First-principles data

crystal & space group & case & method & remark & result & lab value \\
\hline
cubic RhNbGe & No. 216 & - & GGA-PBEsol & - & hole mass (harmonic mean over directions) 0.403 m_e; shear modulus (Hill average) 74.78 GPa; Young's modulus (Hill average) 198.6 GPa; elastic constant C11 265.7 GPa; elastic constant C12 156.0 GPa & - \\
monoclinic AlCaBaF$_7$ & No. 13 & - & r²SCAN & - & mean Bader charge (Ba) 1.76 e; mean Bader charge (Ca) 1.70 e; mean Bader charge (Al) 2.63 e; mean Bader charge (F) -0.87 e & - \\
I4/mmm In(101) on Fm-3m Fe3Si(100), fit 2 & - & - & r2SCAN+rVV10 & - & work of separation 2.56 J/m²; shortest distance across 2.64 Å; contact potential -0.288 eV & - \\
monoclinic Sr$_5$Si$_4$ & No. 12 & - & r²SCAN & - & electrons per atom (filled shells, Si 3p) 3.8; band centre from the Fermi level (filled shells, Si 3p) -2.18 eV & - \\
tetragonal NbFr$_2$OF$_5$ & No. 107 & - & r2SCAN shifted to the HSE06 gap & - & refractive index at 589 nm (across c) 1.54; refractive index at 589 nm (along c) 1.63 & - \\
tetragonal Pt$_2$LuSi$_2$ & No. 129 & - & r²SCAN & - & mean on site force constant (Lu) 78 N/m; mean on site force constant (Pt) 179 N/m; mean on site force constant (Si) 172 N/m & - \\
orthorhombic BiSnZr$_6$ & No. 38 & - & r²SCAN & - & colour CIELAB (L*) 78; colour CIELAB (a*) 1; colour CIELAB (b*) 4; colour CIELAB (C*) 4 & - \\
fcc platinum & - & diffusion of the $\mathrm{Ru_{Pt}}$-$\mathrm{V_{Pt}}$ complex & r²SCAN & The final single points moved r2SCAN's barrier by -0.27 eV, so it depends on the k-points, or on which electronic state a run finds & migration barrier (in all three dimensions) 1.92 eV; top of the highest hop in which the guest moves 1.92 eV; activation energy of diffusion 2.42 eV; vacancy formation energy 0.58 eV; solute-vacancy binding energy (positive if they attract) 0.08 eV & - \\
Ca2Ag8ZnHg & P-6m2 & - & r²SCAN & - & bulk modulus 74 GPa & - \\
SrAgIn2 & R-3m & - & r²SCAN & - & states at the Fermi level per eV per atom of its element (Sr 4d) 0.41; states at the Fermi level per eV per atom of its element (Ag 4d) 0.051; states at the Fermi level per eV per atom of its element (In 5s) 0.041; states at the Fermi level per eV per atom of its element (In 5p) 0.47 & - \\
C-terminated tungsten carbide-structured WC(0001) with an Al(111) overlayer & - & - & r2SCAN+rVV10 & - & spacing 1.32 Å & - \\
trigonal OsNpPbO$_6$ & No. 163 & - & r2SCAN+U & - & nearest neighbours (Os–O) 1.96 Å; nearest neighbours (Np–O) 2.16 Å; nearest neighbours (Pb–O) 2.55 Å & - \\
tetragonal Ag$_4$PdMg$_5$ & No. 123 & - & r²SCAN & - & resistivity at 300 K (a) 4.3 μΩ cm; resistivity at 300 K (c) 5.0 μΩ cm & - \\
tetragonal Sn$_2$CdCu$_5$Te$_4$Se$_4$ & No. 111 & - & r²SCAN & - & formation energy -0.28 eV/atom & - \\
shcherbinaite-structured V$_2$O$_5$(001) with a Pt(001) overlayer & - & - & r2SCAN+rVV10 with HSE06 band edges & - & electron barrier 0.54 eV & - \\
W4C3 & Cmmm & on the lattice of V4C3 & r2SCAN+SOC & - & density of states within about 0.2 eV of the Fermi level 0.313 states/eV per atom & - \\
wurtzite-derived Mg$_2$PN$_3$ & - & N-site vacancy (VN), site multiplicity 8, Wyckoff letter b, coordinates 0.14, 0.2, 0.55 & r2SCAN with HSE06 band edges & further charges may be stable & emission width at 300 K (hole capture at charge 0) 0.62 eV & - \\
rhombohedral GaAuS$_2$ & No. 166 & at 300 kelvin & r²SCAN & - & frequency below which heat is carried (50%) 42 cm-1; frequency below which heat is carried (90%) 134 cm-1 & - \\
rhombohedral Rb$_2$BaC$_2$O$_6$ & No. 166 & - & r²SCAN & - & mean electron effective mass 0.74 m_e & - \\
monoclinic MnNbP$_2$O$_8$ & No. 11 & - & r2SCAN + SOC & - & spin magnetisation 0.31 T & - \\
rhombohedral Au$_2$Rb$_6$OF & No. 166 & - & r2SCAN+rVV10 & - & states at Fermi level with spin-orbit coupling 0.41 per eV per atom & - \\
orthorhombic Pt$_2$W & No. 71 & - & r²SCAN & - & highest phonon energy 24 meV & - \\
rhombohedral TcSrLi$_3$N$_3$ & No. 148 & - & r²SCAN & - & electron density of states mass 6.1 m_e; effective density of conduction states at 300 K 3.8e+20 per cm³; distance to the next conduction band 0.14 eV; hole mass 2.0 m_e; hole density of states mass 7.4 m_e; effective density of valence states at 300 K 5e+20 per cm³ & - \\
Ca2LaSnO & P4/mmm & - & r²SCAN & - & electrons per atom (filled shells, La 5d) 2.3; band centre from the Fermi level (filled shells, La 5d) -2.68 eV; electrons per atom (filled shells, La 4f) 0.2; band centre from the Fermi level (filled shells, La 4f) -3.07 eV; electrons per atom (filled shells, Sn 5s) 1.5; band centre from the Fermi level (filled shells, Sn 5s) -7.73 eV & - \\
KAlGe3O8 & Cm & - & r²SCAN & - & energy above hull 0.0 meV/atom; cohesive energy 5.17 eV/atom; density 5.05 g/cm³ & KAlGe3O8 (paracelsian type, Pnma): density 3.34 g/cm³ \\
BeHg2Zn2Se5 & I-4m2 & - & MACE-MPA-0 (machine-learned potential) & - & bulk modulus 55 GPa & - \\
tetragonal beryllium diphosphide & No. 141 & (101) surface & r2SCAN+rVV10 & - & surface energy 1.28 J/m2 & - \\
Ca4In3Ge4 & C2/m & - & r²SCAN & - & electrons per atom (filled shells, Ge 4p) 3.4; band centre from the Fermi level (filled shells, Ge 4p) -2.76 eV & - \\
cubic MgCa$_3$N & No. 221 & P replacing N (PN), 1/7 substitution & HISS & - & density of states within about 0.4 eV of the Fermi level 0.472 states/eV per atom & - \\
Si5Ge3Sn2 & R3m & at 2 GPa & r²SCAN & - & lowest optical phonon at the zone centre (negative if imaginary) 41.47 cm⁻¹ & - \\
orthorhombic CuSrBaSi$_3$ & No. 69 & - & r²SCAN & - & formation energy -0.52 eV/atom & - \\
Na$_{0.34}$Si$_{0.34}$Al$_{0.32}$O$_{1.33}$ glass & - & - & r2SCAN+rVV10 & a learned potential made the glass & density 2.48 g/cm³ & - \\